DFT results

ZrO$_{2}$ in P4$_{2}$/nmc, boron at an interstitial site (B$_{\mathrm{i}}$) by r²SCAN with HSE06 band edges (remark: further charges may be stable) -> (+3/+1) defect level below the bottom of the conduction band 0.70 eV
cubic GaAs, sodium at an interstitial site (Na$_{\mathrm{i}}$) by r²SCAN with HSE06 band edges -> (+1/0) defect level below the bottom of the conduction band 0.01 eV
Pb$_{3}$ZrTi$_{2}$O$_{9}$ in Cm, antisite titanium on the zirconium sublattice (Ti$_{\mathrm{Zr}}$) by r²SCAN with HSE06 band edges (remark: further charges may be stable; Its formation energy is below zero at every Fermi level, so either the crystal takes up this defect in bulk, or a competing phase that would limit it isn't listed) -> (+4/0) defect level below the bottom of the conduction band 3.28 eV
WO$_{3}$ in P$\bar{4}$2$_{1}$m, carbon substitutional on oxygen (C$_{\mathrm{O}}$), on the 4e position, fractional coordinates 0.24, 0.74, 0.51 by r²SCAN with HSE06 band edges (remark: further charges may be stable; The perfect crystal gains by a distortion that a defect or a carrier set off in another calculation, so it is probably unstable at 0 K, and these numbers are for the undistorted form) -> (+4/+3) defect level below the bottom of the conduction band 0.17 eV, (+3/+2) defect level below the bottom of the conduction band 0.09 eV, (+2/+1) defect level below the bottom of the conduction band 0.04 eV, (+1/0) defect level below the bottom of the conduction band 0.01 eV
Ba$_{3}$Ca$_{2}$Si$_{2}$N$_{6}$ in C2/c, chromium substitutional on calcium (Cr$_{\mathrm{Ca}}$) by r²SCAN with HSE06 band edges (remark: further charges may be stable) -> (+3/+2) defect level below the bottom of the conduction band 2.26 eV, (+2/+1) defect level above the top of the valence band 1.14 eV, (+2/+1) defect level below the bottom of the conduction band 1.49 eV, (+1/0) defect level above the top of the valence band 1.50 eV, (+1/0) defect level below the bottom of the conduction band 1.13 eV
ZnGa$_{3}$ON$_{3}$ in P1, sulfur substitutional on nitrogen (S$_{\mathrm{N}}$), Wyckoff position 1a (0.15, 0.33, 0.44) by r²SCAN with HSE06 band edges (remark: further charges may be stable) -> (+1/0) defect level below the bottom of the conduction band 0.03 eV
Ga1 In1 O4 Zn1 in R3m, rhombohedral, substitutional boron impurity at the zinc site by r²SCAN with HSE06 band edges (remark: further charges may be stable) -> (+1/0) defect level below the bottom of the conduction band 0.03 eV
BaBi$_{2}$O$_{4}$ in C2/m, chlorine substitutional on oxygen (Cl$_{\mathrm{O}}$), lattice site 4i, frac. coords [0.34, 0, 0.58] by r²SCAN+rVV10 with HSE06 band edges (remark: further charges may be stable) -> (+1/0) defect level below the bottom of the conduction band 0.02 eV
scheelite-type HfGeO$_{4}$, antisite germanium on the hafnium sublattice (Ge$_{\mathrm{Hf}}$) by r²SCAN with HSE06 band edges (remark: further charges may be stable) -> (+4/+3) defect level below the bottom of the conduction band 5.46 eV, (+3/+1) defect level above the top of the valence band 0.79 eV, (+3/+1) defect level below the bottom of the conduction band 5.43 eV, (+1/0) defect level above the top of the valence band 0.91 eV, (+1/0) defect level below the bottom of the conduction band 5.30 eV
Dy2OS2 in P21/c, N on S's site, site 4e at 0.42 0.22 0.47 by r²SCAN with HSE06 band edges (remark: 4f levels left out) -> (+3/+2) defect level below the bottom of the conduction band 3.50 eV, (+2/+1) defect level above the top of the valence band 0.47 eV, (+2/+1) defect level below the bottom of the conduction band 3.07 eV, (+1/-1) defect level above the top of the valence band 1.40 eV, (+1/-1) defect level below the bottom of the conduction band 2.14 eV
SrV2O6 in C2/m, Si on V's site by r²SCAN with HSE06 band edges (remark: The perfect crystal gains by a distortion that a defect or a carrier set off in another calculation, so it is probably unstable at 0 K, and these numbers are for the undistorted form) -> (+2/+1) defect level below the bottom of the conduction band 3.32 eV, (+1/-1) defect level above the top of the valence band 1.66 eV, (+1/-1) defect level below the bottom of the conduction band 2.33 eV
Ba$_{2}$CaTeO$_{6}$ in Fm$\bar{3}$m, calcium vacancy defect (v$_{\mathrm{Ca}}$) by hybrid DFT (HSE06) -> (+2/+1) defect level below the bottom of the conduction band 4.29 eV, (+1/-2) defect level above the top of the valence band 1.01 eV, (+1/-2) defect level below the bottom of the conduction band 4.22 eV